compound, symmetry, case, method, theoretical band gap [eV]
L12 Rh3V, -, "(111)-plane biaxial strain: +2.4%, cell clamped out of plane", HSE06 hybrid DFT, 0.00
hafnium zirconium titanium oxide (Hf2ZrTiO8), "Cmm2, no. 35", -, DFT-LDA, 2.51
YAsO3, C2/c, -, HSE06 hybrid DFT, 4.45
copper iridium sulfide (CuIrS2), "P2/m, no. 10", -, HSE06 hybrid DFT, 1.01